Simulation summary

Within r²SCAN, Sc4RhIn (#216) is found to have a Js of 0.038 T and a spin polarisation at the Fermi level of 33 %. Hf2Ta6SiGe3 (#5) was studied in r²SCAN, where its calculated Eg equals 0.00 eV. Within r²SCAN, Sr2TaN3 (#15) is found to have a Pugh ratio (K/G) of 1.85, a speed of sound (longitudinal) of 4.59 km s⁻¹, a transverse sound velocity of 2.57 km s⁻¹, an average acoustic velocity of 2.86 km s⁻¹, a TD of 327 K and a κph,min of 0.80 W m⁻¹ K⁻¹. Cs2ZrCl6(100)/Zr3GeO8(001) was studied in r²SCAN+rVV10 with HSE06 band edges, where its valence-band edge of Cs2ZrCl6 above that of Zr3GeO8 equals 0.82 eV and its conduction-band edge of Cs2ZrCl6 above that of Zr3GeO8 equals 0.03 eV. Within r²SCAN, a-Co4Nb (remark: a learned potential made the glass) is found to have a harmonic specific heat at 500 K of 0.369 kJ/(kg K) and a harmonic specific heat at 600 K of 0.372 kJ/(kg K). YNaO2 (#166) (using the YCuO2 cell parameters) was studied in r²SCAN+D3(BJ)-ATM, where its calculated Eg equals 2.32 eV. Within r²SCAN+rVV10, non-crystalline Ta-Si-O (cation ratio Ta:Si = 55:45) (remark: a learned potential made the glass) is found to have a harmonic specific heat at 500 K of 0.460 kJ/(kg K) and a harmonic specific heat at 600 K of 0.483 kJ/(kg K). Pd5InP (P4/mmm) was studied in isotropic Eliashberg theory in r²SCAN, where its superconducting critical temperature Tc (isotropic Migdal–Eliashberg, r2SCAN) equals 0.0 K. Within r²SCAN, Ag8P (#139) is found to have an average volume per atom of 17.1 Å³ per atom. Within r²SCAN, amorphous SiO2/HfO2 with an oxide layer of 50% Sr and 50% Tb (remark: a learned potential made the glass) is found to have a Vth change of -0.758 V, a thickness increase of 2.56 Å and an energy per cation with respect to the bulk crystalline oxide of -0.640 eV. Cs5AuO2Te (P4/mmm) was studied in GGA-PBEsol, where its c33 equals 46.53 GPa, its c44 equals 5.41 GPa, its Poisson's ratio (Hill) equals 0.322, its longitudinal wave speed cL in a polycrystal equals 2.513 km s⁻¹, its S-wave velocity of the polycrystalline material equals 1.288 km s⁻¹ and its Debye temperature (elastic) equals 128.1 K. Hg3BeTe4 (I-42m) was studied in r²SCAN with spin–orbit coupling (remark: The undoped crystal's own electrons and holes change the coefficient by 10 μV/K or more up to 10¹⁹ per cm³ at 600 K and up to 10¹⁹ at 900 K, and the second set's often at heavier doping and lower temperature too. Those values, of which some even have their sign reversed, hang on the gap, and on giving electrons and holes the same relaxation time. r2SCAN usually makes a gap too narrow. HSE06 gives these bands a gap of 0.60 eV), where its relaxation-time-normalized electrical conductivity of the undoped crystal parallel to the a axis at 300 K equals 0.010 ×10¹⁸ per Ω m s, its relaxation-time-normalized electrical conductivity of the undoped crystal parallel to the a axis at 600 K equals 0.24 ×10¹⁸ per Ω m s, its relaxation-time-normalized electrical conductivity of the undoped crystal parallel to the a axis at 900 K equals 0.81 ×10¹⁸ per Ω m s, its intrinsic c-axis conductivity normalised by the relaxation time τ at 300 K equals 0.0076 ×10¹⁸ per Ω m s, its intrinsic c-axis conductivity normalised by the relaxation time τ at 600 K equals 0.19 ×10¹⁸ per Ω m s and its intrinsic c-axis conductivity normalised by the relaxation time τ at 900 K equals 0.65 ×10¹⁸ per Ω m s.